DFT results

1. Ca4InSnP2 in Amm2, orthorhombic: r²SCAN+rVV10 color coordinate L* 70, color coordinate a* -1, b* value -4, CIE 1976 a,b chroma 4
2. C3H4BN2Cl3 in P-1, triclinic, F_{Cl}, 2i site, fractional coordinates 0.29, 0.65, 0.2, in equilibrium with the competing phases the host would decompose into: r²SCAN+rVV10 with HSE06 band edges formation energy ΔEf with the Fermi level at the center of the bandgap 0.17 eV
3. HfZr3O8 in P1, triclinic: DFT-r2SCAN stiffness coefficient c44 86.2 GPa, stiffness coefficient c55 125 GPa, stiffness coefficient c66 88.5 GPa, stiffness coefficient c14 -1.3 GPa, stiffness coefficient c15 -2.0 GPa, stiffness coefficient c16 -2.8 GPa
4. Mg3Sb2(10-11) [P-3m1]/SiC2N4(111) [Pn-3m] interface: r²SCAN+rVV10 with HSE06 band edges band offset VBM(Mg3Sb2) − VBM(SiC2N4) 3.35 eV, band offset CBM(Mg3Sb2) − CBM(SiC2N4) -1.69 eV
5. Cs2Y2S3Te in P3m1: DFT-PBEsol (remark: without LO-TO splitting) highest optical phonon frequency at Γ 280 cm^-1
6. beta-Si3N4 in P63/m, B on Si's site next to B on Si's site: DFT-HSE06 (remark: the host may rearrange around B_Si–B_Si(+1)) total magnetic moment in charge state +1 1 Bohr magnetons
7. CuAl in P6/mmm: DFT-r2SCAN interband contribution to ε2 at 3 eV 16, interband contribution to ε2 at 5 eV 5.4
8. Mg4SnSiO8 in F-43m: DFT-PBEsol bulk modulus B 160 GPa